DFT results

Formula	Symmetry	Case	Functional	Remark	Electron effective mass m* [m0]
In2 Se6 Zn3	R3, #146	-	DFT-HSE06	-	0.15
MnInMoF6	P-31c	-	r²SCAN+U	-	0.93
ZnBe2Te3	Cc	-	DFT-r2SCAN	-	0.41
Mg5 Pb2 S4 Se3	R3m, #160	-	DFT-PBEsol	-	0.94
Cl6 Cs1 V1	R$\bar{3}$, #148	-	BEEF-vdW	doubtful	3.56
Mn3B7O13I	F-43c	-	r²SCAN+U	-	13.00
F8 Fr1 Re1	P4/nmm, #129	-	DFT-r2SCAN	-	16.00
Br1 O1 Th1	R$\bar{3}$m, #166	-	r²SCAN+rVV10	-	2.60
Ge1 In2 Se1	I$\bar{4}$2d, #122	carriers: electrons	HSE06 with spin-orbit coupling where it matters, over all directions	-	0.03
P3 Sc1 Sr3	Pnma, #62	-	r²SCAN+rVV10	-	1.30
O1-nickel(IV) oxide	P$\bar{3}$m1, #164	-	HSE06+D3	-	0.85
Br1 Cl3 Ge2	C2/m, #12	-	r²SCAN+rVV10	-	0.54
Pr1 S3 Sc1	Pnma, #62	-	DFT-r2SCAN	-	1.40
As2 F13 Fe1 H3 O1	Pnma, #62	-	r²SCAN+U+rVV10	-	0.84
La1 Li1 Te2	R$\bar{3}$m, #166	-	DFT-r2SCAN	-	0.45
Ca3 F2 Ge1	Cmcm, #63	-	DFT-r2SCAN	doubtful	0.54
Ag1 Al2 Cu1 Te4	I$\bar{4}$, #82	-	r²SCAN+rVV10	-	0.16
Na6SrCl8	Fm-3m	-	r²SCAN+rVV10	-	0.42
C$_{8}$H$_{10}$O$_{3}$	P2$_{1}$, #4	-	r²SCAN+rVV10	-	4.90
Sn2MoO6	P321	-	r²SCAN+U	-	0.37
C$_{3}$H$_{3}$BrO$_{2}$	Cmc2$_{1}$, #36	P = 1 GPa	r²SCAN+rVV10	-	3.48
C$_{3}$H$_{11}$Br$_{3}$InNSi	P2$_{1}$/c, #14	-	r²SCAN+rVV10	-	0.80
Ba2 N8 Np3 Sr1	R3m, #160	-	DFT-r2SCAN	-	4.40
Cd1 Cl6 Pb1 Rb2	Fm$\bar{3}$m, #225	-	r²SCAN+rVV10	-	0.35